Task: estimate the LDA result for 1T-SiTe2 (P-3m1).
Answer: electronic density of states near the Fermi level (within about 0.2 eV) 0.469 states/eV per atom and average vF 5.730 10⁵ m/s

Q: What does OFR2 give for β-tungsten (remark: doubtful: the average over energy may be far from the value at the Fermi level itself, and can even change the other way)?
A: The electronic density of states near the Fermi level (within about 0.2 eV) is 0.353 states/eV per atom.

Task: estimate the PBEsol+SOC result for tetragonal La2Ni3MnGe4 (P-4m2).
Answer: electronic density of states near the Fermi level (within about 0.2 eV) 0.621 states/eV per atom, highest spin magnetic moment among all atomic sites 3.126 μB and largest absolute orbital contribution to an atom's magnetic moment 0.015 μB

Q: What does AM05 give for hexagonal Ti2TaC (P63/mmc) (under 20 GPa)?
A: The electronic density of states near the Fermi level (within about 0.2 eV) is 0.836 states/eV per atom.

Q: What does HSE12 give for orthorhombic AgAl7 (Cmmm) (remark: doubtful)?
A: The electronic density of states near the Fermi level (within about 0.2 eV) is 0.266 states/eV per atom.

Q: What does mBEEF give for La4RhAg3 (Pmm2) (-1.5% biaxial strain in the (100) plane)?
A: The electronic density of states near the Fermi level (within about 0.2 eV) is 0.798 states/eV per atom.

Q: What does HSE06 give for tetragonal Rh2ZnGa (P4/mmm)?
A: The electronic density of states near the Fermi level (within about 0.2 eV) is 0.221 states/eV per atom, the average vF is 8.986 10⁵ m/s, the G_VRH is 95.79 GPa, the E_Hill is 247.9 GPa, the elastic stiffness c11 is 316.9 GPa and the elastic stiffness c12 is 147.9 GPa.

Task: estimate the r²SCAN result for trigonal SrMgCd2Zn2 (P-3m1).
Answer: electronic density of states near the Fermi level (within about 0.2 eV) 0.404 states/eV per atom, Drude plasma energy ħω_p averaged over directions 5.623 eV, bare in-plane plasma frequency ωp,ab 6.592 eV, unscreened plasma frequency along c 2.822 eV, direction-averaged ρλ 14.01 10⁻¹⁶ Ω m² and resistivity–mean free path product in the basal plane 10.79 10⁻¹⁶ Ω m²

Q: What does PBEsol give for tetragonal YRu2Ga2C (P4/mmm) (in the YFe2Ga2C lattice)?
A: The electronic density of states near the Fermi level (within about 0.2 eV) is 0.486 states/eV per atom.

Q: What does AM05 give for tetragonal CaRh2Zn2B (P4/mmm)?
A: The electronic density of states near the Fermi level (within about 0.2 eV) is 0.362 states/eV per atom.

Q: What does MS-B86bl give for MgScAl6 (P4/mmm) (+1% biaxial strain in the (001) plane, other dimensions held)?
A: The electronic density of states near the Fermi level (within about 0.2 eV) is 0.421 states/eV per atom, the strain energy Es is 2.699 meV per atom and the average of the two in-plane principal stresses (tension taken as positive) is 1.827 GPa.

Task: estimate the SOGGA result for MoNiGe (Imma).
Answer: electronic density of states near the Fermi level (within about 0.2 eV) 0.638 states/eV per atom

Q: What does r2SCAN+rVV10 give for tetragonal Mg4ZrAg5 (P4/mmm) ((110) in-plane biaxial strain of -0.5%)?
A: The electronic density of states near the Fermi level (within about 0.2 eV) is 0.458 states/eV per atom.

Task: estimate the PBEsol result for L21 NbRu2Al.
Answer: electronic density of states near the Fermi level (within about 0.2 eV) 0.082 states/eV per atom, Drude plasma energy ħω_p averaged over directions 1.604 eV and direction-averaged ρλ 81.98 10⁻¹⁶ Ω m²

Q: What does r²SCAN give for orthorhombic Y4As3Sb (Cmmm)?
A: The electronic density of states near the Fermi level (within about 0.2 eV) is 0.088 states/eV per atom.

Q: What does r2SCAN+SOC give for tetragonal WRu2Ga (P4/mmm)?
A: The electronic density of states near the Fermi level (within about 0.2 eV) is 0.589 states/eV per atom and the average vF is 4.851 10⁵ m/s.